1. B19 CdAu: DFT (r2SCAN) mean Bader atomic volume of gold 21.4 Å3, mean Bader atomic volume of cadmium 16.2 Å3
2. Fe2PtPdSiGe (space group P4mm), 2 + 2 superlattice: PET-OMat-S (machine-learned potential) formation energy from the elements -0.35 eV/atom
3. CuBSe<sub>2</sub> (space group Pna2<sub>1</sub>, No. 33): DFT (r2SCAN) volume per atom 16.9 Å3/atom
4. Pt<sub>6</sub>ScY (space group P4/mmm, No. 123): DFT (r2SCAN) B<sub>0</sub> 200 GPa
5. Cu2CdTiS4 (space group I-42m), -1.5% uniaxial strain along [100], other dimensions held: r2SCAN50 calculated energy gap 4.58 eV
6. SnGe<sub>2</sub>Si<sub>2</sub> (space group Cm, No. 8): DFT-LDA volume per atom 22.8 Å3/atom
7. SnCrRbSe<sub>4</sub> (space group P1, No. 1), P1 order with 56% unlike pairs: PBE0 largest local spin magnetic moment μ<sub>spin</sub> 3.158 Bohr magnetons
8. IrS<sub>2</sub> (iridium(IV) sulfide) (space group Pnma, No. 62): hybrid DFT (HSE06) calculated minimum vertical gap between the valence and conduction bands 1.47 eV [experiment: optical gap = 0.9 eV (298 K)]